{"formula": "Mg5Ti3", "sg": "Pmmm", "xc": "LDA+SOC", "total spin moment [μB per formula unit]": 0.00}
{"formula": "GaCoNi2O6", "sg": "R3", "xc": "MS1", "remark": "another spin order may be lower", "total spin moment [μB per formula unit]": 2.0}
{"formula": "orthorhombic ZnSiN2", "sg": "Pna21", "xc": "DFT (r2SCAN)", "total spin moment [μB per formula unit]": 0.00}
{"formula": "Co3MnTa2", "sg": "P63/mmc", "xc": "r²SCAN+rVV10", "total spin moment [μB per formula unit]": 0.00}
{"formula": "TiRb2F6", "sg": "P-3m1", "xc": "DFT (r2SCAN)", "total spin moment [μB per formula unit]": 0.00}
{"formula": "Ni5O6", "sg": "C2/m", "xc": "r²SCANh", "total spin moment [μB per formula unit]": 0.00}
{"formula": "HfNI", "sg": "Pmmn", "xc": "optB86b-vdW", "total spin moment [μB per formula unit]": 0.00}
{"formula": "huntite-type Fe3YB4O12", "sg": "R32", "xc": "PBE+U", "remark": "other calculations of this phase find no net moment", "total spin moment [μB per formula unit]": 5.0}
{"formula": "NaMgCuF6", "sg": "P312", "xc": "DFT (r2SCAN)", "remark": "other calculations of this phase find no net moment", "total spin moment [μB per formula unit]": 2.00}
{"formula": "SnPbO4", "sg": "Cmmm", "xc": "hybrid DFT (HSE06)", "total spin moment [μB per formula unit]": 0.00}
{"formula": "RbTbS2", "sg": "R-3m", "xc": "r²SCAN+rVV10", "remark": "4f moments left out", "total spin moment [μB per formula unit]": 0.00}
{"formula": "Ti16Zn15CdO48", "sg": "R3", "xc": "r²SCANh", "total spin moment [μB per formula unit]": 0.00}
{"formula": "Co4Mn3Ge2", "sg": "P-3m1", "xc": "HISS", "remark": "another spin order may be lower", "total spin moment [μB per formula unit]": 19.25}
{"formula": "FeLa3SiS7", "sg": "P63", "xc": "DFT (r2SCAN)", "total spin moment [μB per formula unit]": 0.00}
{"formula": "Mg3Au2Hg", "sg": "P4/mmm", "xc": "DFT (r2SCAN)", "total spin moment [μB per formula unit]": 0.00}
{"formula": "Co6U3ScGe2", "sg": "P3m1", "xc": "PBEsol+SOC", "remark": "another spin order may be lower", "total spin moment [μB per formula unit]": 1.21}
{"formula": "Bi2O3(SeO4)", "sg": "P21/c", "xc": "r²SCAN+rVV10", "total spin moment [μB per formula unit]": 0.00}
{"formula": "Pd4Te", "sg": "Fdd2", "xc": "DFT (r2SCAN)", "total spin moment [μB per formula unit]": 0.00}
{"formula": "CoFeCa3O6", "sg": "R-3c", "xc": "PBE+U", "remark": "another spin order may be lower", "total spin moment [μB per formula unit]": 9.00}
{"formula": "GaMn2TiC2", "sg": "P63/mmc", "xc": "DFT (r2SCAN)", "total spin moment [μB per formula unit]": 0.00}
{"formula": "VAuO2", "sg": "Ama2", "xc": "PBE+U", "total spin moment [μB per formula unit]": 0.00}
{"formula": "In3Zn", "sg": "R-3m", "xc": "DFT (r2SCAN)", "total spin moment [μB per formula unit]": 0.00}
{"formula": "PtAgRbS3", "sg": "P21/m", "xc": "DFT (r2SCAN)", "total spin moment [μB per formula unit]": 0.00}
{"formula": "PaBa3O6", "sg": "R-3", "xc": "DFT (r2SCAN)", "total spin moment [μB per formula unit]": 1.0}
{"formula": "weberite-type NbGd3O7", "sg": "Cmcm", "xc": "DFT (r2SCAN)", "remark": "the magnetic order is undecided", "total spin moment [μB per formula unit]": 0.00}
{"formula": "HfPbO4", "sg": "Cmmm", "xc": "DFT (r2SCAN)", "total spin moment [μB per formula unit]": 0.00}
{"formula": "TiIn2C", "sg": "C2", "xc": "DFT (r2SCAN)", "total spin moment [μB per formula unit]": 0.00}
{"formula": "NbS2IBr", "sg": "P-1", "xc": "r²SCAN+rVV10", "total spin moment [μB per formula unit]": 0.00}
{"formula": "GeMoO4", "sg": "C2/m", "xc": "DFT (PBEsol)", "total spin moment [μB per formula unit]": 0.00}
{"formula": "Pa2CeCs2Se6", "sg": "C2/m", "xc": "r²SCAN+rVV10", "total spin moment [μB per formula unit]": 4.00}
{"formula": "Mg4KAs3", "sg": "P4/mmm", "xc": "r²SCAN+rVV10", "total spin moment [μB per formula unit]": 0.00}
{"formula": "Aurivillius-phase SrBi2Ta2O9", "sg": "Cmc21", "xc": "hybrid DFT (HSE06)", "total spin moment [μB per formula unit]": 0.00}